DFT results

crystal; space group; system; theory; remark; calculated E_g [eV]
Ag0.633Cu0.367AlO2; R-3m, no. 166; substitutionally disordered alloy; DFT-HSE06; -; 2.9
AcCO; C2/m, no. 12; -; DFT-HSE06; -; 4.6
TiPtAl; P63/mmc; -; HISS; -; 0.0
Ba2Yb(BO3)2Cl; P21/m; -; DFT-HSE06; -; 4.6
Mg2Mn12As7; Pm; -; DFT-r2SCAN; -; 0.0
K5NpO6; C2/m, no. 12; -; DFT-HSE06; -; 3.4
NiMnO(BO3); Pc; -; DFT-HSE06; -; 2.0
Mg0.104Zn0.896Se; P63mc, no. 186; substitutionally disordered alloy; DFT-HSE06; -; 2.6
pyrite-type PtP2; Pa-3; -; DFT-r2SCAN; -; 1.3
Zr2MoC2; P-6m2, no. 187; constrained to the Ti2MoC2 lattice; DFT (LDA); -; 0.0
Pb3Hf2TiO9; P3m1, no. 156; -; M08-HX; doubtful: the step to a band edge, which was taken from another method's bands, may not hold here; 7.1
FeAl2O4; Fd-3m, no. 227; -; B3LYP; -; 3.5